Computed values

| Formula | Space group | Functional | N<sub>v</sub> at 300 K [cm⁻³] | Energy offset ΔE to the next same-spin valence band [eV] | ΔE to VB top of opposite spin [eV] |
|---|---|---|---|---|---|
| NiRhF<sub>6</sub> | Fm-3m, cubic | r²SCAN+U | 8.1e+20 | 0.00 | 0.29 |
| Sr2Cu(BO3)2 | P21/c | r²SCAN | 6.5e+19 | 0.19 | 0.74 |
| Fe1 Mo1 O6 Sr2 | P21/c | r²SCAN+U | 6.2e+19 | 0.08 | 1.15 |
| Cs2Cu2CrS4 | P42/mcm | r²SCAN | 2.3e+19 | 0.00 | 0.51 |
| Cr<sub>3</sub>Am(BO<sub>3</sub>)<sub>4</sub> | C2, monoclinic | r²SCAN+U | 3.3e+20 | 0.02 | 1.51 |
| K2EuNb5O15 | Pbam | r²SCAN | 4.9e+20 | 0.00 | 0.16 |
| La<sub>3</sub>CmO<sub>7</sub> | Cmcm, orthorhombic | r²SCAN | 3.1e+19 | 0.70 | 0.77 |
| V6F13 | P-1 | r²SCAN+U | 7.4e+20 | 0.00 | 0.24 |
| MgFeV(P2O7)2 | P1 | r²SCAN+U | 9.2e+20 | 0.03 | 1.65 |
| K3Na3VCl8 | R-3m | r²SCAN+U+rVV10 | 1.9e+21 | 0.00 | 2.42 |
| Ag<sub>2</sub>CuP<sub>4</sub>O<sub>12</sub> | C2/c, monoclinic | r²SCAN | 7.7e+20 | 0.00 | 0.01 |
| CsTl<sub>2</sub>U<sub>3</sub>S<sub>8</sub> | Cm, monoclinic | r²SCAN+rVV10 | 5.1e+20 | 0.02 | 1.03 |